Calculated properties

formula; space group; method; ħω_p [eV]; square root of the mean-square Fermi velocity [×10⁵ m/s]; electrical resistivity times electron MFP [×10⁻¹⁶ Ω m²]; smallest intraband plasma frequency [eV]; highest plasma frequency ωp in any direction [eV]; best-axis ρλ [×10⁻¹⁶ Ω m²]
Zr2GeAs3; P-4m2; r2SCAN meta-GGA; 3.86; 6.03; 22.2; 1.76; 4.57; 16.2